Q: What does DFT-r2SCAN give for Ba5Mg4Ag in P4/mmm?
A: The compression modulus is 18 GPa.

Q: What does r2SCAN+rVV10 give for InRhF6 in C2/m?
A: The Rh–F nearest-neighbor distance is 1.97 Å and the In–F nearest-neighbor distance is 2.05 Å.

Task: estimate the r2SCAN+rVV10 result for NaLi2NpBr8 in P-1.
Answer: effective electron mass in the a direction 13 mₑ

Q: What does DFT-PBEsol give for MnRhBi in F-43m?
A: The magnetic moment is 1.17 μB per atom.